We ran PBE on AgCuO2 (Pmmm) and found that its cell volume is 53.00 Å³ and its number of atoms in the cell is 4.
We ran PBE on CsTiBr₃ (P6₃/mmc, hexagonal) and found that its unit cell volume is 331.6 Å³ and its number of atoms in the cell is 10.
When Fe₈Co₆MnNi (Fmmm, orthorhombic) is calculated with MACE-MPA-0 (machine-learned potential), the cell volume V (64 atoms) is 743.1 Å³.
We ran PBE on Zr₂GeSiO₈ (Pmmm, orthorhombic) and found that its cell volume is 134.8 Å³ and its number of atoms in the cell is 12.
When AgGaGeSe₄ (I-4, tetragonal) is calculated with r2SCAN+rVV10, the unit cell volume (14 atoms) is 355.3 Å³.
When CoAuCuIn (F-43m, cubic) is calculated with AM05 (remark: doubtful), the unit-cell volume is 234.5 Å³ and the number of formula units Z is 4.
When Ag2Pt2O3 (I41/amd) is calculated with r2SCAN, the unit cell volume (28 atoms) is 417.2 Å³.
We ran r2SCAN on LaSc3Ga4 (Pmma) and found that its unit cell volume is 331.5 Å³ and its number of formula units Z is 2.
When InSi₂VO₈ (I-4m2, tetragonal) is calculated with SevenNet-l3i5 (machine-learned potential), the cell volume is 252.0 Å³ and the number of atoms in the cell is 24.
We ran r2SCAN+D4 on CuTeSeCl (P2₁/c, monoclinic) and found that its unit-cell volume is 405.0 Å³ and its number of formula units Z is 4.
When Sn₂As₂O₇ (P2₁/c, monoclinic) is calculated with MACE-MPA-0 (machine-learned potential), the unit cell volume (22 atoms) is 389.8 Å³.
We ran rev-vdW-DF2 on Zr₂Si₃C₄Ge (R3m, rhombohedral) and found that its volume of the unit cell (hexagonal axes) is 414.4 Å³ and its number of formula units Z is 3.
When Zr₃Co₈Cu (R-3m, rhombohedral) is calculated with r2SCAN, the conventional cell volume (hexagonal axes, Z = 3) is 483.1 Å³.
When MoRh₃Zn₂ (P4/mmm, tetragonal) is calculated with r2SCAN, the cell volume is 82.28 Å³ and the number of formula units Z is 1.
When AgMgGaTe₃ (Cc, monoclinic) is calculated with HSE06, the volume of the unit cell is 765.4 Å³ and the number of formula units Z is 4.
When fluorite-type silicon(IV) oxide (Fm-3m, cubic) is calculated with rigid-ion Morse (force field), the cell volume V (Z = 4) is 98.21 Å³ and the volume per atom is 8.184 Å³.
When Rh₂CuSn (P4/mmm, tetragonal) is calculated with r2SCAN-L, the unit cell volume is 59.96 Å³, the number of formula units Z is 1 and the volume per atom is 14.99 Å³.
When Rb3K2LiAs2 (R-3m) is calculated with PBEsol, the conventional cell volume (hexagonal axes) is 802.9 Å³ and the number of formula units Z is 3.
We ran r2SCAN on Cu₂InAlS₄ (I-42m, tetragonal) and found that its unit cell volume is 315.0 Å³ and its number of atoms in the cell is 16.
When lithium iron arsenide (P4/nmm, tetragonal) is calculated with PBEsol, the volume of the unit cell is 84.58 Å³ and the number of formula units Z is 2.
When Ba₂TiSnO₆ (P4/mmm, tetragonal) is calculated with PET-OMAD-S (machine-learned potential), the unit cell volume (Z = 1) is 133.1 Å³ and the volume per atom is 13.31 Å³.
We ran r2SCAN on BaZn₃Al (I4mm, tetragonal) and found that its cell volume (Z = 2) is 224.1 Å³.
When In₅Al₃N₄Sb₄ (R3m, rhombohedral) is calculated with PET-OMat-S (machine-learned potential), the cell volume V (hexagonal axes) is 1028 Å³, the number of atoms in the cell is 48 and the volume per atom is 21.42 Å³.
When Cu₂CSe₃ (P1, triclinic) is calculated with r2SCAN+rVV10, the unit-cell volume (36 atoms) is 694.4 Å³.